Simulation summary

Compound, Space group, System, Method, Remark, Result
Mn1 Ta3, "P4/mmm, No. 123", -, r2SCAN+rVV10, -, density of states within about 0.2 eV of the Fermi energy 0.592 states/eV per atom; mean Fermi velocity ⟨v_F⟩ 6.004 10⁵ m/s
In1 O8 P2 Sb1, "C2/m, No. 12", -, WC, -, "calculated direct gap E_g,dir 2.708 eV"
ordered Cs0.5K0.5AgO2, "C2, No. 5", -, r2SCAN+D3(BJ), -, volume 22.2 Å3/atom
Ga4 Se3, "Pnnm, No. 58", -, "derived from AMSET without the carriers' screening of phonons (r2SCAN's bands fitted to HSE06's, with spin-orbit coupling), and from the phonons' Boltzmann equation (r2SCAN+rVV10)", -, maximum p-type thermoelectric figure of merit at 600 K (κ_L scaled from 300 K) 0.26
Pnma LaYO3(100) on Ia-3d Y3Al5O12(110), -, -, r2SCAN+rVV10 with HSE06 band edges, -, VBO (LaYO3 relative to Y3Al5O12) 0.55 eV
Ba2 Bi1 F8, "Imm2, No. 44", -, r2SCAN, -, bulk modulus B_0 55 GPa
Ba3 Se6 Ti2, "I4/mmm, No. 139", constrained to the Ba3Ti2S6 lattice, LDA, -, density of states within about 0.4 eV of the Fermi energy 0.575 states/eV per atom
Ca1 Cu1 Sb1 Te3, "P21/m, No. 11", -, r2SCAN+rVV10, -, mean atoms-in-molecules (AIM) basin volume for Ca 15.2 Å³; mean atoms-in-molecules (AIM) basin volume for Cu 15.2 Å³; mean atoms-in-molecules (AIM) basin volume for Sb 24.0 Å³; mean atoms-in-molecules (AIM) basin volume for Te 39.8 Å³
Mg1 P1 Rb1, "P4/nmm, No. 129", -, PBEsol, -, enthalpy of formation -0.64 eV/atom
ordered In0.5Ga0.5Se0.5Te0.5, -, sheet, r2SCAN+D3(BJ)-ATM, doubtful, electron affinity (EA) 4.64 eV
C18H24CuN2O16S2, "P-1, No. 2", -, r2SCAN+rVV10, -, hole effective mass at 2° from the a* axis 11 m0
Al1 Ga3 N3 P1, "P3m1, No. 156", -, r2SCAN, -, lowest zone-center optical phonon frequency (negative if imaginary) 88.18 cm^-1